Simulation summary

According to r2SCAN meta-GGA, Rb2KCmF6 in No. 14 has a site moments (Cm) of 6.36 μB.
At the r2SCAN meta-GGA level, Bi2Cu(SeO3)4 in No. 14 shows a site moments (Cu) of 0.67 μB.
According to r2SCAN meta-GGA, W2Fe3Pt4 in C2/m has a site moments (W) of -0.60 μB.
According to r2SCAN meta-GGA, Y2CrCoSi2C in No. 8 has a site moments (Cr) of 1.24 μB, a site moments (Co) of -0.43 μB and a site moments (C) of -0.11 μB.
At the r2SCAN meta-GGA level, MnPdAuIn in No. 216 shows a site moments (Mn) of 4.26 μB, a site moments (Pd) of 0.08 μB and a site moments (Au) of 0.04 μB.
At the r2SCAN meta-GGA level, Na3Gd(BO3)2 in No. 14 shows a site moments (Gd) of 6.87 μB.